Calculated properties

1. AlN (P42/mnm), N on Al's site: HSE06 (2-/-) double acceptor level above the valence band 3.11 eV, (2-/-) double acceptor level below the conduction band 2.10 eV, (3-/2-) triple acceptor level above the valence band 4.11 eV, (3-/2-) triple acceptor level below the conduction band 1.10 eV, (4-/3-) transition level above the valence band 4.26 eV, (4-/3-) transition level below the conduction band 0.95 eV
2. Rb3SbSe4 (Pnma): r2SCAN+rVV10 modulus of rigidity (G) 8 GPa, elastic modulus 22 GPa
3. F6FeRe (C2/m): r2SCAN+U 300 K effective density of valence-band states NV 3.2e+20 cm^-3, energy separation to the next valence band of the same spin 0.30 eV, energy offset to the valence-band maximum of the other spin channel 2.21 eV
4. Zn4MnSe4S (Imm2): r2SCAN and PBEsol+U stiffness coefficient c44 36.7 GPa, stiffness coefficient c55 37.1 GPa, stiffness coefficient c66 16.4 GPa